{"compound": "HfZr2Se6", "space_group": "P-3m1, trigonal", "method": "r2SCAN+rVV10", "calculated density [g/cm³]": 6.04, "E_hull (compound itself excluded from the hull) [meV/atom]": 1, "cohesive energy [eV per atom]": 5.43}
{"compound": "AgBiBr4", "space_group": "P2/c, monoclinic", "method": "r2SCAN+rVV10", "calculated density [g/cm³]": 5.69, "E_hull (compound itself excluded from the hull) [meV/atom]": 13, "cohesive energy [eV per atom]": 2.61}
{"compound": "amorphous La59Lu31Hf10 oxide", "method": "r2SCAN+rVV10", "remark": "a learned potential made the glass", "mass density (ρ) [g/cm³]": 7.269, "tensile modulus [GPa]": 90.173, "average number of nearest neighbors per cation": 6.090, "mean bond length [Å]": 2.348, "energy of formation from the elements [eV per atom]": -3.690}
{"compound": "Hf–Al–O–N glass (22 at.% Hf, 18.8 at.% Al, 33.2 at.% O and 26 at.% N)", "method": "r2SCAN+rVV10", "remark": "a learned potential made the glass", "mass density (ρ) [g/cm³]": 7.351, "tensile modulus [GPa]": 166.352, "average number of nearest neighbors per cation": 5.150, "mean bond length [Å]": 2.021, "energy of formation from the elements [eV per atom]": -2.578}
{"compound": "MnRuAs", "space_group": "P-62m, hexagonal", "method": "r²SCAN", "calculated density [g/cm³]": 8.65, "E_hull (compound itself excluded from the hull) [meV/atom]": -75, "cohesive energy [eV per atom]": 4.52, "Fermi-level density of states [per eV per atom]": 0.20}
{"compound": "Ba2FeTiO6", "space_group": "P3m1", "method": "r2SCAN+U", "calculated density [g/cm³]": 6.01}
{"compound": "InNb16V15O80", "space_group": "Cm, monoclinic", "method": "r²SCAN", "calculated density [g/cm³]": 3.25, "E_hull (compound itself excluded from the hull) [meV/atom]": 40, "cohesive energy [eV per atom]": 6.24, "Fermi-level density of states [per eV per atom]": 0.10}
{"compound": "HfCoAs", "space_group": "Pnma, orthorhombic", "method": "r²SCAN", "calculated density [g/cm³]": 11.81, "E_hull (compound itself excluded from the hull) [meV/atom]": 46, "cohesive energy [eV per atom]": 5.42, "Fermi-level density of states [per eV per atom]": 0.10}
{"compound": "Cu2NiO2", "space_group": "R-3m, rhombohedral", "method": "GGA-PBEsol", "calculated density [g/cm³]": 7.562, "mean nearest-neighbour distance [Å]": 2.057, "unit cell dimension a [Å]": 2.797, "cell parameter along the c axis [Å]": 21.18, "mean distance d_avg of the 12 nearest atoms from the Cu site [Å]": 2.560}
{"compound": "RbLiPbO3", "space_group": "Cmcm, orthorhombic", "method": "r2SCAN+rVV10", "calculated density [g/cm³]": 6.24, "E_hull (compound itself excluded from the hull) [meV/atom]": 45, "cohesive energy [eV per atom]": 3.80}
{"compound": "GeSbTe glass (atomic ratio Ge:Sb:Te = 10:8:82)", "method": "r2SCAN+rVV10", "remark": "a learned potential made the glass", "mass density (ρ) [g/cm³]": 5.679, "tensile modulus [GPa]": 19.460, "mean coordination number ⟨r⟩": 2.447, "mean bond length [Å]": 2.800, "energy of formation from the elements [eV per atom]": 0.085}
{"compound": "La2GaN3", "space_group": "C2/c, monoclinic", "method": "r2SCAN+rVV10", "calculated density [g/cm³]": 6.99, "E_hull (compound itself excluded from the hull) [meV/atom]": -33, "cohesive energy [eV per atom]": 5.65, "measured": "La2GaN3 (phase not stated): density 6.97 g/cm³ (167 K, calculated from X-ray cell)"}
{"compound": "Si–Ba–O–N glass (29.6 at.% Si, 11.5 at.% Ba, 35.3 at.% O and 23.6 at.% N)", "method": "r2SCAN+rVV10", "remark": "a learned potential made the glass", "mass density (ρ) [g/cm³]": 3.72}
{"compound": "Si–Al–Ba–O–N glass (24.9 at.% Si, 8.8 at.% Al, 4.6 at.% Ba, 50 at.% O and 11.7 at.% N)", "method": "r2SCAN+rVV10", "remark": "a learned potential made the glass", "mass density (ρ) [g/cm³]": 3.087, "tensile modulus [GPa]": 88.080, "average number of nearest neighbors per cation": 4.569, "mean bond length [Å]": 1.967, "energy of formation from the elements [eV per atom]": -2.677}
{"compound": "Ba8InGaSb6O24", "space_group": "I-4m2, tetragonal", "method": "r2SCAN+rVV10", "calculated density [g/cm³]": 6.92, "E_hull (compound itself excluded from the hull) [meV/atom]": 20, "cohesive energy [eV per atom]": 5.07}
{"compound": "GeSbTe glass (atomic ratio Ge:Sb:Te = 21:18:61)", "method": "r2SCAN+rVV10", "remark": "a learned potential made the glass", "mass density (ρ) [g/cm³]": 5.675, "tensile modulus [GPa]": 23.866, "mean coordination number ⟨r⟩": 2.730, "mean bond length [Å]": 2.796, "energy of formation from the elements [eV per atom]": 0.032}
{"compound": "La2Ni2SnSiN2", "space_group": "P21/m, monoclinic", "system": "2 + 2 superlattice", "method": "r²SCAN", "calculated density [g/cm³]": 7.053, "mean nearest-neighbour distance [Å]": 2.143, "unit cell dimension a [Å]": 7.770, "lattice constant b [Å]": 3.954, "cell parameter along the c axis [Å]": 8.751, "∠(a, c) of the conventional cell [deg]": 93.33}
{"compound": "Sc4Ag", "space_group": "C2/m, monoclinic", "method": "r²SCAN", "calculated density [g/cm³]": 4.13}
{"compound": "cubic Laves phase LuCo2", "space_group": "Fd-3m, cubic", "method": "r²SCAN", "calculated density [g/cm³]": 11.09, "E_hull (compound itself excluded from the hull) [meV/atom]": -22, "cohesive energy [eV per atom]": 4.79, "Fermi-level density of states [per eV per atom]": 1.10}
{"compound": "DyTaN2", "space_group": "Pnma, orthorhombic", "method": "r²SCAN", "calculated density [g/cm³]": 12.35, "E_hull (compound itself excluded from the hull) [meV/atom]": 10, "Fermi-level density of states [per eV per atom]": 0.11}
{"compound": "AuAlTe2", "space_group": "I-42d, tetragonal", "method": "r2SCAN+rVV10", "calculated density [g/cm³]": 6.73, "E_hull (compound itself excluded from the hull) [meV/atom]": 47, "cohesive energy [eV per atom]": 3.44}
{"compound": "TiO2", "space_group": "C2, monoclinic", "method": "r²SCAN", "calculated density [g/cm³]": 3.12, "E_hull (compound itself excluded from the hull) [meV/atom]": 147, "cohesive energy [eV per atom]": 6.63, "measured": "TiO2 (phase not stated): cohesive energy 1913 kJ/mol, or 6.609 eV per atom (atomisation enthalpy at 298 K); TiO2 (rutile, P42/mnm): density 4.2 g/cm³ (293 K)"}
{"compound": "Ta11Cr4", "space_group": "P42/mnm", "method": "r²SCAN", "calculated density [g/cm³]": 14.45, "E_hull (compound itself excluded from the hull) [meV/atom]": 70, "cohesive energy [eV per atom]": 6.70, "Fermi-level density of states [per eV per atom]": 0.63}
{"compound": "Ga8Ge2O15", "space_group": "C2/m, monoclinic", "method": "r²SCAN", "calculated density [g/cm³]": 5.78, "E_hull (compound itself excluded from the hull) [meV/atom]": 135, "cohesive energy [eV per atom]": 4.79, "Fermi-level density of states [per eV per atom]": 0.11}
{"compound": "MgV3O6", "space_group": "C2/m, monoclinic", "method": "r²SCAN", "calculated density [g/cm³]": 4.52, "E_hull (compound itself excluded from the hull) [meV/atom]": 133, "cohesive energy [eV per atom]": 5.88}
{"compound": "SrLaCuSi3", "space_group": "Fmmm, orthorhombic", "method": "r²SCAN", "calculated density [g/cm³]": 4.73, "E_hull (compound itself excluded from the hull) [meV/atom]": 10, "cohesive energy [eV per atom]": 4.61, "Fermi-level density of states [per eV per atom]": 0.44}
{"compound": "SmThGe2", "space_group": "Cmcm", "method": "r²SCAN", "calculated density [g/cm³]": 8.29, "E_hull (compound itself excluded from the hull) [meV/atom]": 21, "Fermi-level density of states [per eV per atom]": 0.40}
{"compound": "BaAg2SiSe3S", "space_group": "Cm, monoclinic", "method": "r2SCAN+rVV10", "calculated density [g/cm³]": 5.41}
{"compound": "Zr7N6Cl2", "space_group": "P-3m1", "method": "r²SCAN", "calculated density [g/cm³]": 6.26, "E_hull (compound itself excluded from the hull) [meV/atom]": 38, "cohesive energy [eV per atom]": 6.66, "Fermi-level density of states [per eV per atom]": 0.35}
{"compound": "AuAlWO6", "space_group": "P-1, triclinic", "method": "r²SCAN", "calculated density [g/cm³]": 7.81, "E_hull (compound itself excluded from the hull) [meV/atom]": 74, "cohesive energy [eV per atom]": 5.47}
{"compound": "ZrTi5C6", "space_group": "C2/m, monoclinic", "method": "r²SCAN", "calculated density [g/cm³]": 5.23, "E_hull (compound itself excluded from the hull) [meV/atom]": 45, "cohesive energy [eV per atom]": 7.17, "Fermi-level density of states [per eV per atom]": 0.13}
{"compound": "Pd3PtSb4", "space_group": "P2/m, monoclinic", "method": "OFR2", "calculated density [g/cm³]": 10.22, "Fermi-level density of states [per eV per atom]": 0.47}